r2SCAN + spin-orbit coupling gives hole transport in NiPd3S4 in P4_2/m, tetragonal (remark: The undoped crystal's own electrons and holes change the coefficient by 10 μV/K or more up to 10¹⁸ per cm³ at 300 K, up to 10²⁰ at 600 K and up to 10²¹ at 900 K, and the second set's often at heavier doping and lower temperature too. Those values, of which some even have their sign reversed, hang on the gap, and on giving electrons and holes the same relaxation time. r2SCAN usually makes a gap too narrow. HSE06 gives these bands a gap of 1.06 eV) a S at carrier concentration 1e+18 cm⁻³ and T = 600 K of -207 uV/K, a S at carrier concentration 1e+19 cm⁻³ and T = 600 K of -146 uV/K, a S at carrier concentration 1e+20 cm⁻³ and T = 600 K of 278 uV/K and a S at carrier concentration 1e+21 cm⁻³ and T = 600 K of 184 uV/K. DFT-r2SCAN predicts that Sc6IrPd5 in Cmmm has a density of states at the Fermi level of 0.58 per eV per atom. r2SCAN with HSE06's shift gives amorphous Al53Hf36Si11 oxide (remark: a learned potential made the glass) a calculated Tauc optical gap of 5.941 eV and a n(633 nm) of 1.822. DFT-r2SCAN predicts that 119Sn Mössbauer spectroscopy of NpSn3 in Pm-3m, cubic has a Sn-site V_zz of 17.7 ×10²¹ V/m². r2SCAN+rVV10 gives Ta3WSe8 in Cm, monoclinic a stiffness coefficient c11 of 47.5 GPa, a stiffness coefficient c12 of 11.6 GPa, a stiffness coefficient c13 of 13.1 GPa, a stiffness coefficient c22 of 180 GPa, a stiffness coefficient c23 of 45.1 GPa and a stiffness coefficient c33 of 175 GPa. r2SCAN+U predicts that copper sesquioxide (Cu2O3) in R-3c, rhombohedral has a modulus of elasticity in shear of 97 GPa and a Young's modulus E of 251 GPa. DFT-r2SCAN predicts that BiMgIrO6 in P-31c, trigonal has a magnetic moment per atom of 0.00 μB/atom. DFT-r2SCAN gives Sr2LaSbO6 in Pn-3 a ΔE_f of -2.82 eV atom⁻¹. DFT-HSE06 predicts that orthorhombic Ba2SiO4 in Pnma has a magnetic moment per atom of 0.00 μB/atom. r2SCAN+U predicts that ScCrV2O6 in P1, triclinic has an effective mass of holes in a direction inclined at 12° to [110] of 20 m_e and an effective hole mass along a direction tilted 16° from the normal to the a–b plane of 28 m_e. r2SCAN+rVV10 with HSE06 band edges gives the Ba2SnO4(001) (I4/mmm)/La2O2S(0001) (P-3m1) interface an E_v(Ba2SnO4) - E_v(La2O2S) of -0.35 eV and an E_c(Ba2SnO4) - E_c(La2O2S) of -0.01 eV. r2SCAN+rVV10 gives Cs2HgTiS4 in Fddd, orthorhombic a hole effective mass along the a axis of 0.79 m_e, a m_h* (∥ b) of 5.1 m_e and an effective hole mass along the crystallographic c axis of 35 m_e.